Simulation summary

Q: What does HSE06 hybrid DFT give for PbCdMn2F8 (space group Cmmm)?
A: The calculated band-gap energy is 4.3 eV.

Task: estimate the r2SCAN+U result for CaFe3Si4O12 (space group C2).
Answer: calculated band-gap energy 2.6 eV

Q: What does HSE06 hybrid DFT give for SiTe2 (space group I-42d) (+1.6% uniaxial strain along [001], other dimensions held)?
A: The calculated band-gap energy is 1.8 eV.

Q: What does HSE06 hybrid DFT give for C15H17Cl2NO (space group Cc)?
A: The calculated band-gap energy is 4.5 eV.

Q: What does HSE06 hybrid DFT give for Rh6Sn3B2Bi2 (space group P-62m)?
A: The calculated band-gap energy is 0.0 eV.

Task: estimate the DFT (PBEsol) result for MgMnTeO6 (space group P312) (at 6 GPa) (remark: not the ground state).
Answer: calculated band-gap energy 1.0 eV

Q: What does HSE06 hybrid DFT give for CrSn2F6 (space group C2/c)?
A: The calculated band-gap energy is 3.1 eV.

Task: estimate the HSE06 hybrid DFT result for a random mixed crystal of Ca0.333Ni0.667Nb2O6 (space group Pbcn).
Answer: calculated band-gap energy 4.4 eV